Calculated properties

When the lanthanum yttrium oxide La3YO6 (space group Pm, monoclinic) is calculated with SevenNet-l3i5+D3(BJ) (machine-learned potential), the cell volume is 155.9 Å³, the number of formula units Z is 1 and the volume per atom is 15.59 Å³.
When CsCl-type PdMg (space group Pm-3m, cubic) is calculated with LDA, the cell volume is 30.09 Å³ and the number of formula units Z is 1.
We ran r2SCAN+rVV10 on the calcium lead nitride CaPbN (space group P4/nmm, tetragonal) and found that its cell volume (6 atoms) is 125.8 Å³ and its volume per atom is 20.97 Å³.
When Ti4C3S (space group P63/mmc, hexagonal) is calculated with r2SCAN, the cell volume is 180.6 Å³ and the number of formula units Z is 2.
When yttrium borate (YBO3) (space group R-3c, rhombohedral) is calculated with r2SCAN+rVV10, the cell volume (hexagonal axes) is 353.4 Å³ and the number of atoms in the cell is 30.
We ran PBEsol on SiGe (space group Fm-3m) and found that its cell volume is 138.7 Å³ and its number of formula units Z is 4.
When tungsten triselenide (WSe3) (space group Cmcm, orthorhombic) is calculated with LDA, the cell volume is 481.0 Å³ and the number of atoms in the cell is 16.
When the thallium chromium telluride TlCr2Te4 (space group R-3m, rhombohedral) is calculated with r2SCAN+rVV10, the cell volume (hexagonal axes) is 569.7 Å³ and the number of formula units Z is 3.
When Mg2C3 (space group C2/m) is calculated with r2SCAN, the cell volume is 108.4 Å³, the number of atoms in the cell is 10 and the volume per atom is 10.84 Å³.
We ran PBE on zinc telluride (ZnTe) and found that its cell volume is 237.8 Å³ and its number of atoms in the cell is 8.
When Pd3Au2InSn2 (space group Pmm2) is calculated with PBEsol, the cell volume (Z = 1) is 142.2 Å³.
When Ba2HgSOBr2 (space group Cm, monoclinic) is calculated with r2SCAN, the cell volume is 436.8 Å³ and the number of atoms in the cell is 14.
When LiAlSe2 (space group I-42d) is calculated with PBEsol, the cell volume is 369.0 Å³ and the number of formula units Z is 4.
When Hf5Ru3 intermetallic (space group P4/mmm, tetragonal) is calculated with r2SCAN, the cell volume (8 atoms) is 144.2 Å³.
When MoMg6 (space group Fm-3m) is calculated with PBEsol, the cell volume is 608.7 Å³, the number of formula units Z is 4 and the volume per atom is 21.74 Å³.
When Zr4Ru (space group P-1) is calculated with r2SCAN, the cell volume is 103.5 Å³ and the number of atoms in the cell is 5.